- monoclinic Cs₃YTh₂S₆ [C2/m]: r²SCAN+rVV10 plasma frequency 2.49 eV, rms Fermi velocity 3.70 ×10⁵ m/s, resistivity times mean free path 30.5 ×10⁻¹⁶ Ω m², lowest plasma frequency 1.60 eV, highest plasma frequency 2.84 eV, resistivity times mean free path along best axis 23.8 ×10⁻¹⁶ Ω m²
- orthorhombic Sc₂InSe₄ [Cmcm]: r²SCAN plasma frequency 1.56 eV, rms Fermi velocity 2.73 ×10⁵ m/s, resistivity times mean free path 61.1 ×10⁻¹⁶ Ω m², lowest plasma frequency 0.75 eV, highest plasma frequency 2.22 eV, resistivity times mean free path along best axis 30.7 ×10⁻¹⁶ Ω m²